K2Pd3Ag [R-3m] / r2SCAN / interband ε2 at 3 eV 7.9 / interband ε2 at 5 eV 3.2
MgCr3Se4 [I4/mmm] / r2SCAN (remark: the magnetic order is undecided) / magnetic moment 0.52 μB/atom
ScRhF6 [R-3, no. 148], at 600 K / r2SCAN / third-order force as a percentage of the second-order force for classical thermal displacements 25 / percent of heat-carrying phonon scattering due to four-phonon processes 17 / wave-like tunneling share of κL in percent 14
Sr6GeN2 [C2/m, no. 12] / PET-OMat-S (machine-learned potential) / ΔHf -0.49 eV atom⁻¹
Ba6Ni5O15 [R32, no. 155] / HSEsol / largest on-site spin moment 1.717 μ_B
Na5Hf2F13 [C2/m, no. 12] / r2SCAN with HSE06 band edges (remark: only lower bounds) / n-type pinning energy below the conduction band minimum 1.08 eV
ZrSeS [P6_3mc, no. 186] / r2SCAN+rVV10 / shear modulus G 21.1 GPa / Young's modulus (Y) 52.7 GPa / Poisson ratio 0.25 / mass density 4.56 g/cm3 / bulk modulus −V(∂P/∂V) 27.8 GPa / universal anisotropy 6.5
LaCo2SnSi [I4mm] / PBEsol / lowest Γ-point phonon frequency excluding acoustic modes (imaginary reported as negative) 126.5 1/cm
K2TeO4 [I4/mmm, no. 139], on the lattice of Rb2TeO4 / HSE06 / calculated lowest direct band-gap energy E_dir 3.446 eV
YPSe3S [P-1, no. 2], electrons in the conduction band / HSE06 + SOC / maximum power factor per unit relaxation time (PF/τ) at 300 K 7.9 ×10¹⁰ W/(m K² s) / maximum power factor per unit relaxation time (PF/τ) at 600 K 18 ×10¹⁰ W/(m K² s) / maximum power factor per unit relaxation time (PF/τ) at 900 K 29 ×10¹⁰ W/(m K² s)
HgSc4As4Se [R3m, no. 160], -3% uniaxial strain along [11-20] / r2SCAN / mean atomic volume 28.3 Å³ per atom
Hg3HfS2Cl6 [P2_1/c, no. 14] / a photodiode's simulation (drift-diffusion, with HSE06's gap and AMSET on r2SCAN's bands) / bandwidth (BW) as a photodiode 1.33 GHz / bandwidth-efficiency product (BEP) 1.33 GHz / photocurrent density at saturation 204.8 A/cm² / quantum efficiency η at λ = 266 nm 100 %